DFT (r2SCAN) gives LaCu2InO5 (P-1) a mass per unit volume of 6.28 g/cm^3, a ΔE vs. competing phases of 53 meV per atom and an E_coh per atom of 4.99 eV per atom.

r2SCAN+rVV10 gives glassy Te-Ge-Si (32 at.% Ge and 29 at.% Si, balance Te) (remark: a learned potential made the glass) a mass density ρm of 4.689 g/cm^3, an elastic modulus of 40.069 GPa, an average coordination number of 3.223, a mean bond length ⟨d⟩ of 2.532 Å and a formation energy per atom of 0.095 eV per atom.

r2SCAN+rVV10 predicts that AuScTe3 (P1) has a mass per unit volume of 7.41 g/cm^3, a ΔE vs. competing phases of 46 meV per atom, an E_coh per atom of 3.82 eV per atom and a density of states at the Fermi level of 0.22 per eV per atom.

r2SCAN+rVV10 predicts that glassy Zr-Nb-O (cation ratio Zr:Nb = 77:23) (remark: a learned potential made the glass) has a dens. of 5.28 g/cm^3.

rev-vdW-DF2 predicts that Cs3AuBr (Ama2) has a mass per unit volume of 3.86 g/cm^3, a ΔE vs. competing phases of 65 meV per atom and a density of states at the Fermi level of 0.35 per eV per atom.

DFT (r2SCAN) gives TiPtCu2 (P4/mmm) a mass per unit volume of 11.24 g/cm^3, an average nearest-neighbour interatomic distance of 2.617 Å, an a-axis lattice constant of 3.701 Å, a unit cell dimension c of 3.990 Å and an average distance from the Ti site to its 12 nearest neighbors of 2.687 Å.

DFT (r2SCAN) predicts that CoSn (P6/mmm) has a mass per unit volume of 8.62 g/cm^3, an E_coh per atom of 3.94 eV per atom and a density of states at the Fermi level of 0.507 per eV per atom.

DFT-PBEsol predicts that UNi4Sn (F-43m) has a mass per unit volume of 11.78 g/cm^3, an average nearest-neighbour interatomic distance of 2.589 Å, an a-axis lattice constant of 6.936 Å and an average distance from Ni to its 6 nearest neighbors of 2.452 Å. When it is measured, a = 6.984 Å (MgCu4Sn type).

r2SCAN+rVV10 gives glassy aluminum boron silicon oxide (Al0.55B0.25Si0.2O1.6) (remark: a learned potential made the glass) a mass density ρm of 2.616 g/cm^3, an elastic modulus of 87.495 GPa, a mean cation coordination number of 4.055, a mean bond length ⟨d⟩ of 1.685 Å and a formation energy per atom of -2.962 eV per atom.

r2SCAN+D3(BJ) predicts that YScS3 (C2/m) has a mass per unit volume of 3.296 g/cm^3, an average nearest-neighbour interatomic distance of 2.560 Å, an a-axis lattice constant of 19.07 Å, a unit-cell parameter b of 3.865 Å, a unit cell dimension c of 6.717 Å and a lattice angle β of the conventional cell of 110.5 degrees. As measured, YScS3 (orthorhombic, Pna21) has a density of 3.63 g/cm³ (single crystal, X-ray density).

DFT (r2SCAN) predicts that a randomly substituted solid solution of Be0.5Mn0.5Se (F-43m) has a mass per unit volume of 4.41 g/cm^3.

DFT (r2SCAN) predicts that MgHf3N4 (I4/mmm) has a mass per unit volume of 11.44 g/cm^3, an average nearest-neighbour interatomic distance of 2.227 Å, an a-axis lattice constant of 4.464 Å and an average distance from the Hf site to its 6 nearest neighbors of 2.239 Å.